FeAl₃O₆ [Pna2₁]
functional: r²SCAN+U
magnetic moment per formula unit: 0.00 μB

NaDyS₂ [R3̄m]
functional: rev-vdW-DF2
remark: 4f moments left out
magnetic moment per formula unit: 0.00 μB

Na₂CaSe₂ [Pbcn]
functional: DFT-r2SCAN
magnetic moment per formula unit: 0.00 μB

Zn₃₅OTe₂₇S₇ [P1]
functional: HSEsol
magnetic moment per formula unit: 0.00 μB

LiB₄F₁₃ [P1]
functional: DFT-r2SCAN
magnetic moment per formula unit: 0.00 μB

AlWO₄ [C2/m]
functional: r²SCANh
magnetic moment per formula unit: 0.00 μB

LaCo2Pt2Si [Cmmm]
functional: OFR2
remark: another spin order may be lower
magnetic moment per formula unit: 1.89 μB

VS₂ [Cmcm]
functional: r²SCAN+D3(BJ)
remark: another spin order may be lower
magnetic moment per formula unit: 0.97 μB

DyNi2Si2 [I4/mmm]
functional: DFT-r2SCAN
remark: other calculations of this phase find no net moment
magnetic moment per formula unit: 4.92 μB

MgZn₃V₂O₈ [R3̄m]
functional: DFT-r2SCAN
remark: another spin order may be lower
magnetic moment per formula unit: 2.00 μB

YNp₃Sb₄ [Pm3̄m]
functional: HISS
remark: another spin order may be lower
magnetic moment per formula unit: 11.94 μB

antiperovskite La3InO [Pm-3m]
functional: DFT-r2SCAN
magnetic moment per formula unit: 0.00 μB

V₂SSeTe₂ [P3m1]
functional: PBE+D3(BJ)
remark: another spin order may be lower
magnetic moment per formula unit: 1.57 μB

stillwellite-type CaBPO₅
functional: DFT-r2SCAN
magnetic moment per formula unit: 0.00 μB

Al₂O₃ [P3̄1m]
functional: DFT-r2SCAN
magnetic moment per formula unit: 0.00 μB

FePt₃Ni₃ [Cm]
functional: DFT-PBEsol
remark: another spin order may be lower
magnetic moment per formula unit: 5.61 μB